Computed values

Formula & Symmetry & Theory & Result \\
\hline
alpha-barium aluminum pentafluoride & - & an optimally tuned hybrid (PBE-based, with a spin-orbit correction) & theoretical excess of the least direct gap over the band gap, by the optimally tuned hybrid 0.00 eV \\
Rb2Te & R-3 & an optimally tuned hybrid (PBE-based, with a spin-orbit correction) & theoretical excess of the least direct gap over the band gap, by the optimally tuned hybrid 0.00 eV \\
Na2ZnGeSe4 & I-4 & an optimally tuned hybrid (PBE-based, with a spin-orbit correction) & theoretical excess of the least direct gap over the band gap, by the optimally tuned hybrid 0.00 eV \\
monoclinic magnesium potassium phosphate & P2$_1$/c, monoclinic & an optimally tuned hybrid (PBE-based) & theoretical excess of the least direct gap over the band gap, by the optimally tuned hybrid 0.05 eV; tuned share of exact exchange at short range 38.7 %; spread of the Wannier function that it's tuned on 1.64 Å² \\
orthorhombic strontium metaplumbate & Pnma, orthorhombic & an optimally tuned hybrid (PBE-based, with a spin-orbit correction) & theoretical excess of the least direct gap over the band gap, by the optimally tuned hybrid 0.00 eV \\
orthorhombic CuC$_4$N$_3$ & Ima2, orthorhombic & an optimally tuned hybrid (PBE-based, with a spin-orbit correction) & theoretical excess of the least direct gap over the band gap, by the optimally tuned hybrid 0.05 eV \\
BaIBr & Pnma & an optimally tuned hybrid (PBE-based, with a spin-orbit correction) & theoretical excess of the least direct gap over the band gap, by the optimally tuned hybrid 0.00 eV \\
cubic ordered RbMg$_{0.5}$Cd$_{0.5}$I$_3$ & Fm$\bar{3}$m, cubic & an optimally tuned hybrid (PBE-based, with a spin-orbit correction) & theoretical excess of the least direct gap over the band gap, by the optimally tuned hybrid 0.00 eV \\
triclinic Rb$_2$Li$_2$SiO$_4$ & P$\bar{1}$, triclinic & an optimally tuned hybrid (PBE-based, with a spin-orbit correction) & theoretical excess of the least direct gap over the band gap, by the optimally tuned hybrid 0.09 eV \\
BaCuScSe3 & Cmcm & an optimally tuned hybrid (PBE-based, with a spin-orbit correction) & theoretical excess of the least direct gap over the band gap, by the optimally tuned hybrid 0.32 eV \\
BiSbS3 & P21/m & an optimally tuned hybrid (PBE-based, with a spin-orbit correction) & theoretical excess of the least direct gap over the band gap, by the optimally tuned hybrid 0.05 eV \\
rhombohedral LiYSe$_2$ & R$\bar{3}$m, rhombohedral & an optimally tuned hybrid (PBE-based, with a spin-orbit correction) & theoretical excess of the least direct gap over the band gap, by the optimally tuned hybrid 1.37 eV \\